BaY$_2$Te$_4$ (space group #62) / perturbation theory for the dielectric response (r2SCAN) / ε$_∞$ (polaron model input) 7.52
BiI$_3$ (bismuth(III) iodide) (space group #12) / perturbation theory for the dielectric response (r2SCAN) / ε$_∞$ (polaron model input) 6.55
RbInBr$_3$ (space group #148) / perturbation theory for the dielectric response (r2SCAN) / ε$_∞$ (polaron model input) 4.24
NaTlO$_2$ (space group #166) / r2SCAN meta-GGA / ε$_∞$ (polaron model input) 4.70 / total (electronic + ionic) dielectric constant used for polaron modeling 13.3